Task: estimate the optB88-vdW result for W5Mo3 (Pmm2).
Answer: density of states within about 0.4 eV of the Fermi energy 0.561 states/eV per atom

Task: estimate the r2SCAN meta-GGA result for La5Cd2Sn (I4/mcm) (-2.4% biaxial strain in the (001) plane).
Answer: density of states within about 0.4 eV of the Fermi energy 1.248 states/eV per atom, strain energy 7.652 meV atom⁻¹ and average in-plane stress (σxx + σyy)/2 (tensile > 0) -1.462 GPa

Q: What does HSE06 hybrid DFT give for a neutral Mo monovacancy (VMo) (site 2 of 2) in TiMoSiC3 (P3m1) (48-atom cell)?
A: The density of states within about 0.4 eV of the Fermi energy is 0.196 states/eV per atom.

Task: estimate the r2SCAN meta-GGA result for Ba-site Sr (SrBa) (next to 2 Ga and 6 Pt) in Ba3Pt3Ga (P-1) (1 in 12).
Answer: density of states within about 0.4 eV of the Fermi energy 0.424 states/eV per atom

Q: What does GGA-PBEsol give for BaFeO2H (P4/mmm) (spins parallel)?
A: The density of states within about 0.4 eV of the Fermi energy is 0.425 states/eV per atom, the spin polarization ratio near the Fermi energy is -49.64 % and the maximum local spin moment is 2.486 μB.

Task: estimate the LDA+SOC result for USbBi (P4/nmm).
Answer: density of states within about 0.4 eV of the Fermi energy 1.737 states/eV per atom, maximum local spin moment 1.440 μB and largest orbital moment magnitude on any atom 2.756 μB

Q: What does GGA-PBEsol give for Pd substituting for Au in BaMg2Au (R3m) (1 in 8)?
A: The density of states within about 0.4 eV of the Fermi energy is 0.688 states/eV per atom.

Q: What does HSEsol give for an Al substitutional (AlSn) in alpha-tin (Fd-3m) (6.25% Al)?
A: The density of states within about 0.4 eV of the Fermi energy is 0.165 states/eV per atom.

Task: estimate the r2SCAN meta-GGA result for a neutral W monovacancy (v_W) (site 3 of 3) in V2W3CN4 (P3m1) (40-atom cell).
Answer: density of states within about 0.4 eV of the Fermi energy 0.196 states/eV per atom

Q: What does r2SCAN meta-GGA give for a neutral Pd interstitial in YPd8Ga4 (C2/m) (26-atom cell)?
A: The density of states within about 0.4 eV of the Fermi energy is 0.359 states/eV per atom.

Q: What does HSE06 hybrid DFT give for Pd3AuSn2Sb6 (R-3)?
A: The density of states within about 0.4 eV of the Fermi energy is 0.370 states/eV per atom.

Q: What does BEEF-vdW give for CaPdAu4 (Amm2)?
A: The density of states within about 0.4 eV of the Fermi energy is 0.303 states/eV per atom.